Simulation summary

At the r²SCAN level, YAgGa2Al2 (P-3m1) shows an absorption of a small sphere in water (400 to 700 nm) of 11 μm²/μm³ and an absorption of a small sphere in water (700 to 1350 nm) of 3.9 μm²/μm³.

According to r²SCAN, La4Pd12Al (Im-3m, No. 229) has an absorption of a small sphere in water (400 to 700 nm) of 12 μm²/μm³ and an absorption of a small sphere in water (700 to 1350 nm) of 5.9 μm²/μm³.

According to r²SCAN, Sc4Ru5Sn (P4/mmm, No. 123) has an absorption of a small sphere in water (400 to 700 nm) of 13 μm²/μm³ and an absorption of a small sphere in water (700 to 1350 nm) of 10 μm²/μm³.

According to r²SCAN, Mg6Ag10Ga (P-31m, No. 162) has an absorption of a small sphere in water (400 to 700 nm) of 15 μm²/μm³ and an absorption of a small sphere in water (700 to 1350 nm) of 2.0 μm²/μm³.

According to r²SCAN, ScHf7Zr2 (Cmmm, No. 65) has an absorption of a small sphere in water (400 to 700 nm) of 14 μm²/μm³ and an absorption of a small sphere in water (700 to 1350 nm) of 5.2 μm²/μm³.

At the r²SCAN level, La2Pd6Au (P-3m1) shows an absorption of a small sphere in water (400 to 700 nm) of 15 μm²/μm³ and an absorption of a small sphere in water (700 to 1350 nm) of 4.2 μm²/μm³.

At the r²SCAN level, Sc6SnSe3S2 (C2/m, No. 12) shows an absorption of a small sphere in water (400 to 700 nm) of 26 μm²/μm³ and an absorption of a small sphere in water (700 to 1350 nm) of 11 μm²/μm³.

According to r²SCAN, Sr2Au2Al (C2/c, No. 15) has an absorption of a small sphere in water (400 to 700 nm) of 31 μm²/μm³ and an absorption of a small sphere in water (700 to 1350 nm) of 4.9 μm²/μm³.

At the r²SCAN level, Yb3Zn11 (Immm, No. 71) shows an absorption of a small sphere in water (400 to 700 nm) of 15 μm²/μm³ and an absorption of a small sphere in water (700 to 1350 nm) of 3.6 μm²/μm³.

According to r²SCAN, La2IrCu (P4/mmm, No. 123) has an absorption of a small sphere in water (400 to 700 nm) of 16 μm²/μm³ and an absorption of a small sphere in water (700 to 1350 nm) of 7.4 μm²/μm³.

At the r²SCAN level, Sr3Cu2Ga4 (C2/m, No. 12) shows an absorption of a small sphere in water (400 to 700 nm) of 23 μm²/μm³ and an absorption of a small sphere in water (700 to 1350 nm) of 5.6 μm²/μm³.

According to r²SCAN, LaMnRuC2 (I-4m2) has an absorption of a small sphere in water (400 to 700 nm) of 16 μm²/μm³ and an absorption of a small sphere in water (700 to 1350 nm) of 4.8 μm²/μm³.

At the r²SCAN level, CaGa2Al2 (P4/nmm) shows an absorption of a small sphere in water (400 to 700 nm) of 8.4 μm²/μm³ and an absorption of a small sphere in water (700 to 1350 nm) of 5.1 μm²/μm³.

At the r2SCAN+rVV10 level, BaCuSb (P63/mmc) shows an absorption of a small sphere in water (400 to 700 nm) of 15 μm²/μm³ and an absorption of a small sphere in water (700 to 1350 nm) of 0.96 μm²/μm³.

At the r²SCAN level, Ca2Pd3Bi2 (C2/m) shows an absorption of a small sphere in water (400 to 700 nm) of 20 μm²/μm³ and an absorption of a small sphere in water (700 to 1350 nm) of 7.0 μm²/μm³.

According to r2SCAN+rVV10, NdAuSb2 (P4/nmm) has an absorption of a small sphere in water (400 to 700 nm) of 12 μm²/μm³ and an absorption of a small sphere in water (700 to 1350 nm) of 5.1 μm²/μm³.

At the r²SCAN level, Pd2CuAl (P4/mmm, No. 123) shows an absorption of a small sphere in water (400 to 700 nm) of 19 μm²/μm³ and an absorption of a small sphere in water (700 to 1350 nm) of 3.9 μm²/μm³.

According to r²SCAN, Cu2AuAl (P4/mmm, No. 123) has an absorption of a small sphere in water (400 to 700 nm) of 22 μm²/μm³ and an absorption of a small sphere in water (700 to 1350 nm) of 2.0 μm²/μm³.

According to r²SCAN, ScZrMnNi3 (R3m) has an absorption of a small sphere in water (400 to 700 nm) of 14 μm²/μm³ and an absorption of a small sphere in water (700 to 1350 nm) of 3.9 μm²/μm³.

At the r²SCAN level, Mg4RuIrSi2 (P-6m2, No. 187) shows an absorption of a small sphere in water (400 to 700 nm) of 16 μm²/μm³ and an absorption of a small sphere in water (700 to 1350 nm) of 4.8 μm²/μm³.

According to r²SCAN, CuGeAs2 (I-42d) has an absorption of a small sphere in water (400 to 700 nm) of 15 μm²/μm³ and an absorption of a small sphere in water (700 to 1350 nm) of 13 μm²/μm³.

At the r²SCAN level, YbRh6As4 (P-6m2, No. 187) shows an absorption of a small sphere in water (400 to 700 nm) of 13 μm²/μm³ and an absorption of a small sphere in water (700 to 1350 nm) of 5.2 μm²/μm³.

At the r2SCAN+rVV10 level, La6OsPt2Cl3 (C2/m, No. 12) shows an absorption of a small sphere in water (400 to 700 nm) of 15 μm²/μm³ and an absorption of a small sphere in water (700 to 1350 nm) of 11 μm²/μm³.

According to r²SCAN, hexagonal ZrO has an absorption of a small sphere in water (400 to 700 nm) of 11 μm²/μm³ and an absorption of a small sphere in water (700 to 1350 nm) of 1.1 μm²/μm³.